Within r2SCAN meta-GGA, orthorhombic dicobalt phosphide is found to have a bulk elastic modulus of 205 GPa.
Within r2SCAN meta-GGA, Al1 As1 C2 V4 [P-6m2, no. 187] is found to have a bulk elastic modulus of 194 GPa.
Within r²SCAN+rVV10, ZB indium(III) arsenide is found to have a bulk elastic modulus of 60 GPa. Experiment gives it a bulk modulus of 60 GPa (zincblende).
Within SevenNet-l3i5 (machine-learned potential), Ca2MgAuN [P4/mmm] (on the lattice of Ca2MgZnN) is found to have a bulk elastic modulus of 58 GPa.
Ba1 Cu1 F6 [P-1, no. 2] was studied in r2SCAN meta-GGA, where its bulk elastic modulus equals 46 GPa.
Within HSE06 hybrid DFT, In4N2AsSb [Pmm2] is found to have a bulk elastic modulus of 80 GPa.
Within r²SCAN+rVV10, CoAu2(CN)8·8H2O [P-1] is found to have a bulk elastic modulus of 21 GPa.
ScGaCO [R-3m] was studied in DFT (PBEsol), where its bulk elastic modulus equals 176 GPa.
C2H8Cl3CuN [P-1] was studied in r²SCAN+rVV10, where its bulk elastic modulus equals 15 GPa.
Within r2SCAN meta-GGA, Ba1 Ge3 O9 Sr2 [P-1, no. 2] is found to have a bulk elastic modulus of 69 GPa.
Within r2SCAN meta-GGA, Co2 Ir1 Sc5 [I4/mcm, no. 140] is found to have a bulk elastic modulus of 98 GPa.
Within r2SCAN meta-GGA, Mg2CuAlS4 [I-42m] is found to have a bulk elastic modulus of 72 GPa.
Within SevenNet-0 (machine-learned potential), Al1 Pd1 U1 [P-62m, no. 189] is found to have a bulk elastic modulus of 100 GPa.
B2 Ca1 O6 Tc1 [R-3, no. 148] was studied in r2SCAN meta-GGA, where its bulk elastic modulus equals 134 GPa.
Ag1 Au1 Pd4 [Cmmm, no. 65] was studied in r2SCAN meta-GGA, where its bulk elastic modulus equals 163 GPa.
Within r²SCAN+rVV10, C3 Lu4 [I-43d, no. 220] is found to have a bulk elastic modulus of 105 GPa.
Ca3HfZr2N6 [C2/m] was studied in r2SCAN meta-GGA, where its bulk elastic modulus equals 177 GPa.
Cu1 Hf1 Rh1 Zn1 [I-4m2, no. 119] was studied in HSE06 hybrid DFT, where its bulk elastic modulus equals 156 GPa.
Within PET-OMat-S (machine-learned potential), Ag1 Ir6 Rh1 [P4/mmm, no. 123] is found to have a bulk elastic modulus of 286 GPa.
Within r2SCAN meta-GGA, Ga1 Pt2 Y1 [P6₃/mmc, no. 194] is found to have a bulk elastic modulus of 141 GPa.
At3 Ca4 P3 Sr2 [C2/m, no. 12] was studied in PET-MAD-S 1.6+D3(BJ) (machine-learned potential), where its bulk elastic modulus equals 30 GPa.
Bi2 Ge1 Te4 [R-3m, no. 166] was studied in r²SCAN+rVV10, where its bulk elastic modulus equals 32 GPa.
In1 Se6 Y3 [Cmc2₁, no. 36] was studied in r²SCAN+rVV10, where its bulk elastic modulus equals 58 GPa.
Within r2SCAN meta-GGA, Co2 Ru1 Ta1 [I4/mmm, no. 139] is found to have a bulk elastic modulus of 276 GPa.